Computed values

crystal; symmetry; case; method; calculated band gap Eg [eV]; lab value
Ca2TiO4; Pbam; -; HSE06; 4.33; -
SrLa2PtO5; P4/mbm; -; HSE06; 3.82; -
Rb2TiMoN4; I-4; -; HSE06; 2.34; -
Ba2Rh3IrO12; R3m; -; HSE06; 0.34; -
HfCo2SiC; Cmcm; -; r2SCAN; 0.00; -
LaRh4Ga6; P-6m2; -; r2SCAN; 0.00; -
AcAlIO6; P312; -; HSE06; 0.47; -
TiMo3N4; P-6m2; -; HSE06; 0.00; -
BaSrZrS4; P21/m; -; HSE06; 3.31; -
NbCo3; R-3m; -; r2SCAN; 0.00; -
GdYAg2O4; P-3m1; -; HSE06; 3.85; -
ZrTeFI; R3m; on the lattice of ZrTeHI; HISS; 0.99; -
YTaO4; I-4m2; -; SCAN; 2.98; YTaO4 (phase not stated): optical gap = 5.0 eV (luminescence excitation spectrum)
Na3CeZr2S6; C2/m; -; HSE06; 0.00; -
RuTeSe; P21/c; -; HSE06; 1.27; -
RbCsY2Se4; P-6m2; -; DD-PBE0; 3.17; -